Computed values

At the DFT (r2SCAN) level, Ga replacing Si at the interface between Si(001) and SiO2, model with interface roughness (1.69×10¹⁴ cm⁻²) (remark: includes band bending; an idealized interface; this method failed its lab check) shows a potential step from the dopant (rise of SiO2's bands against Si's) of 0.29 eV.